First-principles data

r2SCAN+rVV10 shifted to the HSE06 gap run on C20H20S2 (P-1) finished: threshold energy for direct absorption of 1 per micrometer = 3.38 eV, computed absorption edge offset above E_g = 0.01 eV, threshold energy for direct absorption of 10 per micrometer = 3.38 eV, direct absorption coefficient at 589 nm = 0.00 per μm, ideal solar cell efficiency for a 0.5 μm thick absorber with direct absorption only = 1.8 %
r2SCAN+U run on wilhelmkleinite (ZnFe₂As₂O₁₀H₂), (011) facet, 0.5 H (out of OH) termination above half a layer of O, half a layer of Zn, half a layer of O, OH₀.₅ (out of OH), FeO, H, O, O, As, O, O, O, Fe and O finished: local moment on the iron atoms nearest the surface = 3.80 μ_B
r2SCAN+rVV10 with HSE06 band edges run on Mo(110)/ML MoSSe (S side down) (remark: this method failed a lab check: a barrier's change between two contacts, against spectra) finished: electron barrier height = 0.667 eV, hole barrier height = 1.281 eV
r2SCAN+rVV10 run on C₁₁H₁₃Cl₂N₃O₈ (P2₁) finished: conduction-band effective mass = 15.00 m_e
r2SCAN meta-GGA run on half-Heusler PtGdSb finished: phonon contribution to the Helmholtz free energy (T = 50 K) = 20 meV per atom, phonon contribution to the Helmholtz free energy (T = 100 K) = 14 meV per atom, phonon contribution to the Helmholtz free energy (T = 200 K) = -13 meV per atom, phonon contribution to the Helmholtz free energy (T = 298 K) = -51 meV per atom, phonon contribution to the Helmholtz free energy (T = 600 K) = -212 meV per atom, phonon contribution to the Helmholtz free energy (T = 1000 K) = -486 meV per atom
r2SCAN meta-GGA run on Co₆Ge₂P (P6̄2m) finished: (ρλ)_max (worst transport axis) = 56.7 ×10⁻¹⁶ Ω m², degree of transport spin polarisation = 65 %
r2SCAN+U run on FeCm₃O₆ (Cmc2₁) finished: principal EFG component V_zz at the Fe site = -4.75 ×10²¹ V/m², electric field gradient asymmetry η at the iron nucleus = 0.16
r2SCAN+rVV10 run on Ag₂TeSe₂S (Cc) finished: elastic modulus c44 = 14.2 GPa, elastic modulus c55 = 9.7 GPa, elastic modulus c66 = 13.6 GPa, elastic modulus c15 = 5.0 GPa, elastic modulus c25 = 12.2 GPa, elastic modulus c35 = 13.1 GPa
r2SCAN meta-GGA run on Ba3MoO6 (P21/c), (11-3) surface finished: surface ionization energy = 5.2 eV
r2SCAN meta-GGA run on CuCaSb₂ (P4/nmm) finished: Cu–Sb nearest-neighbor distance = 2.61 Å, NN Sb–Sb separation = 3.08 Å, Ca–Sb nearest-neighbor distance = 3.25 Å
AM05 run on alpha-FeP₄ (P2₁/c) finished: E_form = -0.5 eV atom⁻¹
r2SCAN+rVV10 run on hexagonal ScAl₃C₃(0001)/TiO₂(110) (P4₂/mnm) interface finished: work of separation W_sep = 1.84 J/m^2, d_min (film–substrate) = 2.26 Å
r2SCAN + SOC run on Ru₂Cs₃Cl₉ (P6₃/mmc) finished: r2SCAN-calculated gap including spin-orbit effects = 0.65 eV
r2SCAN meta-GGA run on Mg5Pt6Au (Immm) finished: reflectance (λ = 450 nm) = 52 %, reflectance (λ = 550 nm) = 60 %, reflectance (λ = 633 nm) = 60 %, reflectance (λ = 650 nm) = 60 %
DFT (PBEsol) run on ZrMn2Pd9 (P4/mmm), +1.2% uniaxial strain along [100] finished: mean density of states in a window of roughly ±0.4 eV centred on E_F = 0.743 states/eV per atom, spin polarization ratio near the Fermi energy = 10.71 %, maximum site-projected spin moment = 3.819 μ_B, E_strain = 0.834 meV per atom, uniaxial stress σ (positive in tension) = 1.566 GPa
r2SCAN meta-GGA run on IrNiCa₂N₂ (Pmmm) finished: (ρλ)_max (worst transport axis) = 281 ×10⁻¹⁶ Ω m²
DFT (PBEsol) run on Sn2GeSi7 (Imm2) finished: incompressibility = 77 GPa
r2SCAN+rVV10 run on C₆H₇BrN₂O₂ (Fdd2) finished: conduction-band effective mass = 7.60 m_e
r2SCAN + SOC run on ZrRh3B (Pm-3m), electrons (remark: The undoped crystal's own electrons and holes change the coefficient by 10 μV/K or more up to 10²⁰ per cm³ at 300 K, up to 10²⁰ at 600 K and up to 10²⁰ at 900 K, and the second set's often at heavier doping and lower temperature too. Those values, of which some even have their sign reversed, hang on the overlap, and on giving electrons and holes the same relaxation time. r2SCAN can close a real gap. HSE06 gives these bands no gap) finished: thermopower S with 1e+18 carriers/cm³ at 300 K = -11 μV/K, thermopower S with 1e+19 carriers/cm³ at 300 K = -11 μV/K, thermopower S with 1e+20 carriers/cm³ at 300 K = -14 μV/K, thermopower S with 1e+21 carriers/cm³ at 300 K = -22 μV/K
r2SCAN with HSE06 band edges run on Ti5Si3 on N-terminated diamond(111) (remark: this method failed its lab check) finished: electron barrier height = 0.55 eV, hole barrier height = 4.75 eV
DD-RSH-CAM run on Ba₂BO₃Br (P3̄m1), vacant O site (VO) (remark: further charges may be stable) finished: ε(+/2+) − E_v = 4.30 eV, E_c − ε(+/2+) = 2.58 eV, ε(0/+) − E_v = 4.83 eV, E_c − ε(0/+) = 2.05 eV
r2SCAN meta-GGA run on FeIn2Si (P4/nmm) finished: mass density = 7.14 g/cm3, atomization energy per atom = 3.59 eV atom⁻¹, density of states at the Fermi level = 0.34 per eV per atom
DD-RSH-CAM run on CdBiS₂Br (C2/m), vacant Br site (VBr) (remark: further charges may be stable) finished: ε(−/+) − E_v = 2.49 eV, E_c − ε(−/+) = 0.38 eV
r2SCAN meta-GGA run on In₃Rh₂La₂ (C2/m) finished: orbital-resolved DOS at E_F for La 5d (eV⁻¹ per La atom) = 0.71, orbital-resolved DOS at E_F for La 4f (eV⁻¹ per La atom) = 0.085, orbital-resolved DOS at E_F for Rh 4d (eV⁻¹ per Rh atom) = 0.49, orbital-resolved DOS at E_F for In 5s (eV⁻¹ per In atom) = 0.047, orbital-resolved DOS at E_F for In 5p (eV⁻¹ per In atom) = 0.41